r²SCAN predicts that Zr4NiCu [I422] has a unit-cell volume of 223.6 Å³ and a number of atoms in the cell of 12.

r²SCAN gives Ga2N3Si [C2/m] a cell volume V (Z = 4) of 280.6 Å³.

r²SCAN predicts that KYbP2O7·2H2O [P2_1/c] has a unit cell volume (Z = 4) of 797.6 Å³.

r²SCAN gives Ca3Ga8Ni3 [Immm] a unit cell volume (Z = 2) of 489.2 Å³.

Stillinger-Weber (force field) gives CdZn2HgSe4 [I-4] a unit cell volume of 403.5 Å³ and a number of formula units Z of 2.

r²SCAN gives GdAl3 [R-3m] a unit cell volume (hexagonal axes) of 706.3 Å³ and a number of atoms in the cell of 36.

PBEsol predicts that Ba2CP2Br2 [C2/m] has a unit-cell volume (Z = 2) of 445.6 Å³.

r²SCAN predicts that MgMn2ZnGe2 [P4mm] has a unit cell volume (6 atoms) of 99.90 Å³.

r²SCAN predicts that BaIn2OSc2 [P4/mmm] has a unit cell volume (6 atoms) of 143.1 Å³.

r²SCAN predicts that FeMoP [Pnma] has a unit cell volume of 143.3 Å³ and a number of formula units Z of 4.

PBE+U predicts that V2In4O9 [Pbam] has a unit cell volume (Z = 2) of 482.4 Å³.

PBE+U gives RbB2VO6 [Pmn21] a unit cell volume of 288.8 Å³ and a number of atoms in the cell of 20.

PET-OMAD-S (machine-learned potential) predicts that C54 titanium digermanide has a unit cell volume (Z = 8) of 371.7 Å³.

r2SCAN+rVV10 predicts that Be3F9MgNO [P3c1] has a unit cell volume (30 atoms) of 344.1 Å³.

HSE06 gives MgNiTi4O10 [Pmma] a cell volume of 359.7 Å³ and a number of formula units Z of 2.

r²SCAN predicts that AlRe [P4/nmm] has a unit cell volume of 56.32 Å³ and a number of atoms in the cell of 4.

PBE predicts that Eu2GaGdS5 [P-1] has a cell volume V (18 atoms) of 439.4 Å³.

r²SCAN predicts that Am2CuRbS4 [Cmcm] has a conventional cell volume (Z = 4) of 783.7 Å³ and a volume per atom of 24.49 Å³.

r2SCAN+rVV10 gives Ge2Sc2O5 [P-3m1] a cell volume of 115.6 Å³, a number of atoms in the cell of 9 and a volume per atom of 12.84 Å³.

r2SCAN+rVV10 predicts that Ag3P4S12Tl5 [C2/c] has a unit-cell volume of 2294 Å³, a number of formula units Z of 4 and a volume per atom of 23.90 Å³.

rVV10 predicts that alpha-PtO2 [P-3m1] has a unit cell volume of 35.80 Å³ and a number of atoms in the cell of 3.

r2SCAN-L predicts that Al5As4InP2 [Cm] has a unit cell volume of 547.4 Å³ and a number of formula units Z of 2.

r²SCAN predicts that PrPd2Cu2Ag [Imm2] has a unit cell volume of 202.9 Å³ and a number of atoms in the cell of 12.

r2SCAN+rVV10 predicts that C6K2Pt2Zn3 [P-3m1] has a cell volume of 216.7 Å³ and a number of atoms in the cell of 13.

PBEsol gives CdGaNi4Ti2 [P4/mmm] a unit cell volume (8 atoms) of 104.4 Å³ and a volume per atom of 13.05 Å³.

r²SCAN gives cesium manganese iodide [Pm-3m] a unit cell volume of 197.6 Å³, a number of formula units Z of 1 and a volume per atom of 39.52 Å³.

PBEsol+D3 predicts that BaOSSr [I-4m2] has a cell volume V of 387.5 Å³ and a number of formula units Z of 4.

r²SCAN predicts that Pd5PtSiY2 [Cm] has a conventional cell volume (18 atoms) of 315.5 Å³.

PBE+D3 predicts that rock-salt silver(I) chloride has a unit-cell volume (8 atoms) of 170.4 Å³.

r²SCAN gives AsCa2Cu2N [P-6m2] a unit cell volume (6 atoms) of 100.7 Å³.

r²SCAN gives AuLaSn2 [Immm] a cell volume V of 843.5 Å³ and a number of atoms in the cell of 32.

LDA predicts that Mo2NbW [Fm-3m] has a cell volume (Z = 4) of 249.3 Å³.